Formula & Space group & Method & Magnitude of the longitudinal piezoelectric coefficient d$_{33}$ along c [pC/N] \\
\hline
sodium zinc phosphide NaZnP & P2$_1$3 & r2SCAN+rVV10, for one domain at 0 K & 0.0 \\